First-principles data

According to r²SCAN, CaNiPtSi$_2$ [I-4m2, no. 119] has an optical dielectric constant (real part, 633 nm) of -4.9 and an imaginary dielectric function ε$_2$(633 nm) of 8.6.

According to r²SCAN, Au6InGe2 [C2/m] has an optical dielectric constant (real part, 633 nm) of -22 and an imaginary dielectric function ε$_2$(633 nm) of 23.

According to r²SCAN, Pt$_2$HfSi [Cmcm, no. 63] has an optical dielectric constant (real part, 633 nm) of 17 and an imaginary dielectric function ε$_2$(633 nm) of 17.

At the r²SCAN level, YScS2 [R3m] shows an optical dielectric constant (real part, 633 nm) of -6.9 and an imaginary dielectric function ε$_2$(633 nm) of 6.8.

According to r²SCAN, NdTiGe [P4/nmm, no. 129] has an optical dielectric constant (real part, 633 nm) of 9.4 and an imaginary dielectric function ε$_2$(633 nm) of 17.

According to r²SCAN, Rh$_2$InGa [P4/mmm, no. 123] has an optical dielectric constant (real part, 633 nm) of 1.0 and an imaginary dielectric function ε$_2$(633 nm) of 14.

At the r²SCAN level, NiIrB [F-43m] shows an optical dielectric constant (real part, 633 nm) of -13 and an imaginary dielectric function ε$_2$(633 nm) of 23.

At the r²SCAN level, ZnAl$_5$ [Cm, no. 8] shows an optical dielectric constant (real part, 633 nm) of -61 and an imaginary dielectric function ε$_2$(633 nm) of 17.

According to r²SCAN, Nb$_3$Ru$_2$Au [P4/mmm, no. 123] has an optical dielectric constant (real part, 633 nm) of 0.98 and an imaginary dielectric function ε$_2$(633 nm) of 31.

According to r²SCAN, Mg$_4$Rh$_2$CuAu [R-3m, no. 166] has an optical dielectric constant (real part, 633 nm) of -8.7 and an imaginary dielectric function ε$_2$(633 nm) of 11.

According to r²SCAN, Nb$_6$RhPd [I4/mmm, no. 139] has an optical dielectric constant (real part, 633 nm) of -9.7 and an imaginary dielectric function ε$_2$(633 nm) of 36.

According to r²SCAN+rVV10, ScI2 [P63mc] has an optical dielectric constant (real part, 633 nm) of 2.9 and an imaginary dielectric function ε$_2$(633 nm) of 0.39.

At the r²SCAN level, YAu$_5$ [P-62m, no. 189] shows an optical dielectric constant (real part, 633 nm) of -4.8 and an imaginary dielectric function ε$_2$(633 nm) of 13.

According to r²SCAN, BaCr$_2$P$_2$ [I4/mmm, no. 139] has an optical dielectric constant (real part, 633 nm) of 4.9 and an imaginary dielectric function ε$_2$(633 nm) of 7.2.

According to r²SCAN, ZrVMo14 [Cmmm] has an optical dielectric constant (real part, 633 nm) of -1.8 and an imaginary dielectric function ε$_2$(633 nm) of 31.

According to r²SCAN, Sc$_4$HfAs$_5$ [Immm, no. 71] has an optical dielectric constant (real part, 633 nm) of 11 and an imaginary dielectric function ε$_2$(633 nm) of 11.

According to r²SCAN+rVV10, La$_4$Sb$_2$AsS [P2/m, no. 10] has an optical dielectric constant (real part, 633 nm) of 7.9 and an imaginary dielectric function ε$_2$(633 nm) of 7.9.

At the r²SCAN+rVV10 level, CaLa3P4 [Pm-3m] shows an optical dielectric constant (real part, 633 nm) of 4.4 and an imaginary dielectric function ε$_2$(633 nm) of 5.0.

According to r²SCAN+rVV10, BaAu2Bi2 [I4/mmm] has an optical dielectric constant (real part, 633 nm) of -0.04 and an imaginary dielectric function ε$_2$(633 nm) of 14.

At the r²SCAN level, LaPd$_2$Si$_2$ [I4/mmm, no. 139] shows an optical dielectric constant (real part, 633 nm) of -2.9 and an imaginary dielectric function ε$_2$(633 nm) of 8.3.

At the r²SCAN level, NiCu2 [Cmcm] shows an optical dielectric constant (real part, 633 nm) of -8.8 and an imaginary dielectric function ε$_2$(633 nm) of 20.

At the r²SCAN level, La$_5$Ag$_4$In [P4/mmm, no. 123] shows an optical dielectric constant (real part, 633 nm) of -4.0 and an imaginary dielectric function ε$_2$(633 nm) of 14.

According to r²SCAN, BaMgZn [C2/m, no. 12] has an optical dielectric constant (real part, 633 nm) of -3.0 and an imaginary dielectric function ε$_2$(633 nm) of 13.

According to r²SCAN, Y$_3$Pt$_8$Cu [R3m, no. 160] has an optical dielectric constant (real part, 633 nm) of 5.2 and an imaginary dielectric function ε$_2$(633 nm) of 24.

According to r²SCAN, SrMg$_2$Ag$_4$Zn [R-3m, no. 166] has an optical dielectric constant (real part, 633 nm) of -15 and an imaginary dielectric function ε$_2$(633 nm) of 14.

At the r²SCAN+rVV10 level, Ag$_2$As$_2$Se$_5$ [C2/m, no. 12] shows an optical dielectric constant (real part, 633 nm) of 3.8 and an imaginary dielectric function ε$_2$(633 nm) of 7.4.

According to r²SCAN, Sr2Rh3PdSn4 [P-4m2] has an optical dielectric constant (real part, 633 nm) of -7.4 and an imaginary dielectric function ε$_2$(633 nm) of 11.

According to r²SCAN, BaRhGa$_2$ [Cmcm, no. 63] has an optical dielectric constant (real part, 633 nm) of -5.1 and an imaginary dielectric function ε$_2$(633 nm) of 9.8.

According to r²SCAN, Ca$_2$PtGa$_3$ [Cm, no. 8] has an optical dielectric constant (real part, 633 nm) of -1.5 and an imaginary dielectric function ε$_2$(633 nm) of 19.

At the r²SCAN level, Pt$_6$AgB$_3$ [Cm, no. 8] shows an optical dielectric constant (real part, 633 nm) of -3.5 and an imaginary dielectric function ε$_2$(633 nm) of 21.

According to r²SCAN, MgCu$_2$In$_2$ [P-3m1, no. 164] has an optical dielectric constant (real part, 633 nm) of 16 and an imaginary dielectric function ε$_2$(633 nm) of 33.

According to r²SCAN, HfCoSi3 [Cmmm] has an optical dielectric constant (real part, 633 nm) of 10 and an imaginary dielectric function ε$_2$(633 nm) of 18.